DFT results

CsMnPuS3 in Cmcm by r2SCAN+rVV10 -> magnetic moment per formula unit 0.00 μB
Y2BiO2 in I4/mmm by r2SCAN+rVV10 -> magnetic moment 0.00 μB per formula unit
Fe3Pt2Ni5 in P4/mmm by MN15-L (remark: another spin order may be lower) -> net moment per formula unit 13.37 μB
KAuUSe3 in Cmcm by r2SCAN+rVV10 -> magnetic moment 2.00 μB/formula unit
ThMo2O8 in I4/m by r2SCAN -> magnetic moment 0.00 μB/formula unit
AuSn2SiAs3 in Pc by r2SCAN+rVV10 -> magnetic moment 0.00 μB/formula unit
CeCoIn5 in P4/mmm by PBE -> magnetic moment 0.90 μB/formula unit
ScFe4Al8 in I4/mmm by r2SCAN -> total magnetic moment 6.66 μB per formula unit
Na2PdO2 in Immm by HSE06+D3 -> magnetic moment per formula unit 0.00 μB
Li2AuSn in F-43m by r2SCAN -> magnetic moment per formula unit 0.00 μB
La5Zn3 in I4/mcm by r2SCAN -> magnetic moment 0.17 μB per formula unit
ScNi5 in P6/mmm by LDA -> total spin moment per formula unit 0.01 μB
V(PO4)F in C2/c by r2SCAN+rVV10 (remark: the magnetic order is undecided) -> total magnetic moment 1.00 μB per formula unit
YCuAl in P-62m by r2SCAN -> M_tot per f.u. 0.00 μ_B
Mn2Fe3Ga3 in Pmmm by PBEsol -> total magnetic moment per formula unit 11.10 μB
VMoFe in I4mm by r2SCAN -> magnetic moment 0.00 μB/formula unit
MnSO4 in Cmcm by revTPSS (remark: in its own antiferromagnetic order) -> magnetic moment per formula unit 0.00 μB
Sc2GeSe5 in Pmm2 by r2SCAN+rVV10 -> total magnetic moment per formula unit 0.00 μB
Ni5Be4P in C2/m by r2SCAN -> M_tot per f.u. 0.00 μ_B
CeCu2Ge2 in I4/mmm by SCAN (remark: other calculations of this phase find no net moment) -> total spin moment 0.64 μB/formula unit
Sr2VFeO5 in Fmm2 by PBE+U -> magnetic moment per formula unit 0.00 μB
La3AlTe6 in Cmc2_1 by HSE06+D3 -> magnetic moment per formula unit 0.00 μB
NaBa15Cu8O24 in C2 by r2SCAN+U -> total magnetic moment 0.00 μB per formula unit
CrNiAuPd in Pmmm by LDA (remark: another spin order may be lower) -> magnetic moment 3.18 μB/formula unit
MnFeCoNi in Pmm2 by r2SCAN (remark: not the ground state) -> magnetic moment 8.30 μB/formula unit
Lu3Fe2Si3 in Cmcm by PBE -> total spin moment 0.00 μB per formula unit
AlTiTeSe2Cl in P-3m1 by r2SCAN+D4 -> magnetic moment 0.00 μB/formula unit
CaIn2Te4 in R-3m by r2SCAN+rVV10 -> total magnetic moment 0.00 μB/formula unit
Zr3NiO in Cmcm by r2SCAN -> magnetic moment per formula unit 0.00 μB
D022 VAl3 by LDA -> magnetic moment 0.00 μB per formula unit
Hf3PtC2 in P6_3/mmc by r2SCAN -> magnetic moment 0.00 μB/formula unit
HoCuPb in P63mc by PBEsol (remark: other calculations of this phase find no net moment) -> total spin moment 3.67 μB per formula unit